{"compound": "Pd7MnSb2As2", "space_group": "I4/mmm", "method": "r2SCAN", "formation energy [eV per atom]": -0.36}
{"compound": "sillimanite (Al2SiO5)", "space_group": "Pnma", "system": "small hole polaron", "method": "r2SCAN", "stabilisation energy of the self-trapped state [eV]": 1.06, "E_t − E_v [eV]": 2.68, "distortion energy E_dist [eV]": 1.62, "activation energy for hopping [eV]": 0.54}
{"compound": "RuSb2O6(001)", "space_group": "P42/mnm", "method": "r2SCAN", "work function Φ [eV]": 4.63}
{"compound": "MgGaAlTe3Se", "space_group": "P1", "system": "at 600 K", "method": "r2SCAN+rVV10", "phonon thermal conductivity (κ_ph) [W/m-K]": 2.5, "monoisotopic lattice thermal conductivity [W/m-K]": 2.6, "lattice thermal conductivity κ_L for 100 nm grains [W/m-K]": 1.7, "phononic thermal diffusivity [mm²/s]": 1.9, "isochoric volumetric heat capacity [MJ/(m³ K)]": 1.35, "mode-heat-capacity-weighted average anharmonic linewidth as a percentage of frequency": 2.3}
{"compound": "Ga4ZnAg4", "space_group": "I4/mmm", "method": "r2SCAN", "reflectivity (450 nm) [%]": 79, "reflectivity (550 nm) [%]": 81, "reflectivity (633 nm) [%]": 82, "reflectivity (650 nm) [%]": 82}
{"compound": "BiAg2RbCl6", "space_group": "R3", "method": "r2SCAN with spin–orbit coupling", "valence-band spin splitting Δ_v [meV]": 5, "valence-band linear Rashba/Dresselhaus spin-splitting coefficient [eV Å]": 0.17, "spin splitting Δ_CB [meV]": 47}
{"compound": "Th8Nd", "space_group": "I4/mmm", "method": "r2SCAN", "formation energy [eV per atom]": 0.02}
{"compound": "VMg14SrO16", "space_group": "Pmmm", "method": "r2SCAN+U", "first-neighbor distance r(Mg–O) [angstrom]": 1.94, "first-neighbor distance r(V–O) [angstrom]": 2.02, "first-neighbor distance r(Sr–O) [angstrom]": 2.17}
{"compound": "Ce2LiRb3O6", "space_group": "C2/m", "method": "r2SCAN", "energy above the ground-state hull [meV per atom]": 49, "cohesive energy E_c [eV per atom]": 4.99, "calculated density [g cm⁻³]": 5.08}
{"compound": "Zn3Pd4Ti", "space_group": "Pmma", "method": "r2SCAN", "interband ε_2 averaged over 800–2500 nm": 43}
{"compound": "Ga2BaO4", "space_group": "Cc", "system": "at a temperature of 300 K", "method": "r2SCAN", "heat-carrier mean free path (median) [nm]": 30, "median group velocity of heat-carrying phonons [km/s]": 2.2, "median lifetime of heat-carrying phonons [ps]": 13}
{"compound": "BaZrMoN4", "space_group": "P21/m", "method": "HSE06", "calculated E_g^dir [eV]": 2.65, "calculated E_g (with SOC) [eV]": 2.65}